- tetragonal Pt3Ge (space group I4/mcm, #140): the RPA on formation and cohesion (on r2SCAN's orbitals) formation energy from exact exchange plus RPA correlation (EXX+RPA) -0.33 eV per atom, cohesive energy in the random-phase approximation 5.48 eV per atom